Computed values

crystal  space group  case  experimental value  functional  result
Pt3AuB  P-62m  element: Pt  -  PBEsol, harmonic, at constant volume  harmonic lattice specific heat at 298 K computed with the PBEsol functional 113.0 J/(mol K)
Ba2Hf6N9  P-31m  -  -  r2SCAN, harmonic  ratio of the frequencies just above and just below the lowest phonon gap in r2SCAN (1 for a gapless spectrum) 1.14; r2SCAN-calculated energy of zero-point motion 60.4 meV/atom; r2SCAN vibrational entropy at 298 K 384 J/(mol K)
Sr2Cu(HSeO3)2(SeO3)2  P-1  -  -  r2SCAN  entropy of lattice vibrations at 50 K 46 J/(mol K); entropy of lattice vibrations at 100 K 145 J/(mol K); entropy of lattice vibrations at 200 K 319 J/(mol K); entropy of lattice vibrations at 298 K 458 J/(mol K); entropy of lattice vibrations at 600 K 754 J/(mol K); entropy of lattice vibrations at 1000 K 998 J/(mol K)
VO  P4/nmm  (001) surface, 8.9 Å film  -  PBEsol+DMFT  Sommerfeld coefficient γ 11.446 mJ/(mol K²)
Ca2CuZn3Al4  P-4m2  -  -  r2SCAN  convex hull distance ΔE_hull 62 meV/atom; cohesive energy 2.97 eV per atom; total density of states (TDOS) at EF 0.35 per eV per atom; unenhanced Sommerfeld coefficient γ 8.3 mJ/(mol K²); calculated density 3.94 g/cm³
PrAs  P4/mmm  -  PrAs (NaCl type, Fm-3m): density 6.606 g/cm³  r2SCAN+rVV10  convex hull distance ΔE_hull 484 meV/atom; total density of states (TDOS) at EF 0.27 per eV per atom; unenhanced Sommerfeld coefficient γ 1.26 mJ/(mol K²); calculated density 7.25 g/cm³
YScCu4  Immm  -  -  r2SCAN  convex hull distance ΔE_hull 49 meV/atom; cohesive energy 4.15 eV per atom; total density of states (TDOS) at EF 0.57 per eV per atom; unenhanced Sommerfeld coefficient γ 8.04 mJ/(mol K²); calculated density 6.37 g/cm³
LiAg2NpCl8  P2/m  -  -  r2SCAN+rVV10  convex hull distance ΔE_hull 27 meV/atom; cohesive energy 3.46 eV per atom; total density of states (TDOS) at EF 0.10 per eV per atom; unenhanced Sommerfeld coefficient γ 2.9 mJ/(mol K²); calculated density 4.21 g/cm³; ΔHf (incl. SOC) -1.489 eV per atom
Ca6SnGe2  Immm  -  -  r2SCAN  convex hull distance ΔE_hull 93 meV/atom; cohesive energy 3.26 eV per atom; total density of states (TDOS) at EF 0.20 per eV per atom; unenhanced Sommerfeld coefficient γ 4.14 mJ/(mol K²); calculated density 3.13 g/cm³; ΔHf (incl. SOC) -0.645 eV per atom
TiNb (110)  Pm-3m  film 4.6 angstroms in thickness  -  PBEsol+DMFT  Sommerfeld coefficient γ 8.180 mJ/(mol K²)
K3MnRe2O9  P-3m1  -  -  r2SCAN+U  convex hull distance ΔE_hull 36 meV/atom; total density of states (TDOS) at EF 0.16 per eV per atom; unenhanced Sommerfeld coefficient γ 5.9 mJ/(mol K²); calculated density 6.08 g/cm³; ΔHf (incl. SOC) -2.039 eV per atom
TaAl3  P4/mmm  -  TaAl3 (I4/mmm): linear thermal expansion coefficient 11.7 10⁻⁶/K  r2SCAN  lowest zone-centre optic mode frequency (negative when imaginary) 91.69 cm-1; linear CTE α_avg (300 K) 10.88 ×10⁻⁶ K⁻¹; linear thermal expansion coefficient perpendicular to the c axis at 300 K 11.11 ×10⁻⁶ K⁻¹; c-axis coefficient of thermal expansion (CTE) at 300 K 10.40 ×10⁻⁶ K⁻¹; Grüneisen parameter at 300 K 1.673; CP(T = 300 K) 93.08 J/(mol K)